DFT results

Q: What does PBEsol+DMFT give for La₃MnSb (space group P4mm)?
A: The electronic heat capacity coefficient is 11.655 mJ/(mol K²).